First-principles data

According to DFT-r2SCAN, hexagonal Mg2 Rh1 (P-62m, no. 189) has a cell volume V of 151.0 Å³, a number of atoms in the cell of 9 and a volume per atom of 16.77 Å³. According to HSE06+D3, monoclinic Sb2 Se3 (C2/m, no. 12) has a volume of the unit cell of 270.7 Å³, a number of formula units Z of 2 and a volume per atom of 27.07 Å³. According to DFT-PBEsol, fluorite-type CrH2 (remark: not the ground state) has a volume of the conventional unit cell of 66.15 Å³ and a number of atoms in the cell of 12. According to r2SCAN+D3(BJ), orthorhombic H4 I8 La3 Sc1 (Imm2, no. 44) has a cell volume of 913.0 Å³, a number of formula units Z of 2 and a volume per atom of 28.53 Å³. According to DFT-PBEsol, rhombohedral Lu1 N3 W1 (R3c, no. 161) has a volume of the unit cell (hexagonal axes, Z = 6) of 355.1 Å³ and a volume per atom of 11.84 Å³. At the DFT-r2SCAN level, rhombohedral Pb4 S7 Sn3 (R3m, no. 160) shows a volume of the unit cell (hexagonal axes) of 1082 Å³, a number of formula units Z of 3 and a volume per atom of 25.76 Å³. At the DFT-r2SCAN level, tetragonal Be1 Hg1 Se4 Sn1 (I-4, no. 82) shows a volume of the unit cell (Z = 2) of 366.9 Å³. At the DFT-PBEsol level, tetragonal Mo2 Nb1 W3 (P4/mmm, no. 123) shows a unit cell volume of 94.92 Å³, a number of atoms in the cell of 6 and a volume per atom of 15.82 Å³. According to DFT-PBEsol, hexagonal In1 Y1 Zn1 (P-62m, no. 189) has a cell volume V of 193.6 Å³ and a number of atoms in the cell of 9. At the DFT-PBEsol level, K2Na2SeTe (P4mm) shows a unit cell volume of 186.6 Å³ and a number of formula units Z of 1. At the r2SCAN+rVV10 level, tetragonal Li1 Ni2 Y2 (P4/mbm, no. 127) shows a unit cell volume of 195.6 Å³ and a number of atoms in the cell of 10. According to DFT-r2SCAN, orthorhombic C2 K1 O2 Rb1 (Cmcm, no. 63) has a unit cell volume of 418.8 Å³, a number of atoms in the cell of 24 and a volume per atom of 17.45 Å³. At the SevenNet-0 (machine-learned potential) level, cubic Ir1 Ti3 (Fm-3m, no. 225) (remark: not the ground state) shows a unit cell volume (16 atoms) of 253.3 Å³. At the PET-OMAD-S (machine-learned potential) level, monoclinic Ba1 Mg2 Sb2 (C2/m, no. 12) shows a cell volume of 315.9 Å³ and a number of formula units Z of 2. According to PET-OMat-S (machine-learned potential), TlSe-type InGaTe2 (I4/mcm) has a volume of the unit cell of 501.7 Å³ and a number of formula units Z of 4. At the SevenNet-l3i5 (machine-learned potential) level, monoclinic Hg1 Mo1 O4 (P2/c, no. 13) shows a unit-cell volume of 165.3 Å³, a number of formula units Z of 2 and a volume per atom of 13.78 Å³. At the DFT-PBE level, tetragonal Br1 Cl3 O4 Y4 (P4mm, no. 99) shows a cell volume (12 atoms) of 252.7 Å³. At the DFT-r2SCAN level, tetragonal B1 O4 Ta1 (I41/amd, no. 141) shows a unit-cell volume (24 atoms) of 212.2 Å³ and a volume per atom of 8.840 Å³. At the r2SCAN+rVV10 level, CoAsS4 (C2/m) shows a cell volume V of 217.6 Å³ and a number of formula units Z of 2. According to SevenNet-0 (machine-learned potential), tetragonal As1 In1 O4 (I41/amd, no. 141) has a volume of the conventional unit cell of 305.0 Å³ and a number of atoms in the cell of 24. At the DFT (LDA) level, hexagonal Mn1 S2 (P63mc, no. 186) shows a cell volume V (Z = 2) of 92.32 Å³. According to HSE12s, Ru2HfGe2 (I4/mmm) has a unit cell volume of 162.1 Å³, a number of formula units Z of 2 and a volume per atom of 16.21 Å³. According to DFT-PBEsol, Heusler Ru2MnGa (Fm-3m) (remark: not the ground state) has a unit cell volume (Z = 4) of 206.8 Å³. According to DFT-r2SCAN, TiWAlC (P63mc) has a unit cell volume of 106.4 Å³, a number of atoms in the cell of 8 and a volume per atom of 13.30 Å³. According to DFT-r2SCAN, orthorhombic Pt2 Ta1 (Cmcm, no. 63) has a cell volume (12 atoms) of 189.0 Å³. At the DFT-r2SCAN level, orthorhombic F6 Fr1 In1 Mg1 (Imma, no. 74) shows a volume of the conventional unit cell (36 atoms) of 611.3 Å³ and a volume per atom of 16.98 Å³. According to DFT-r2SCAN, triclinic Ir2 Te5 (P-1, no. 2) has a volume of the conventional unit cell of 693.6 Å³, a number of formula units Z of 4 and a volume per atom of 24.77 Å³. According to DFT-PBEsol, monoclinic Ge1 Li2 S4 Sn1 (Cm, no. 8) has a conventional cell volume of 329.3 Å³ and a number of formula units Z of 2. According to r2SCAN+rVV10, trigonal Fr6 Pt1 S2 (P-3m1, no. 164) has a volume of the conventional unit cell of 413.8 Å³ and a number of atoms in the cell of 9. At the PET-MAD-S 1.6 (machine-learned potential) level, tetragonal C1 N1 Nb1 Ti1 (P4/mmm, no. 123) shows a volume of the unit cell of 42.01 Å³ and a number of atoms in the cell of 4. At the DFT-PBEsol level, orthorhombic Ag2 S1 (Cmcm, no. 63) shows a volume of the unit cell of 231.8 Å³ and a number of atoms in the cell of 12. According to PET-OMat-S (machine-learned potential), rhombohedral As2 Ga2 In5 Sb5 (R3m, no. 160) has a unit cell volume (hexagonal axes, 42 atoms) of 1374 Å³.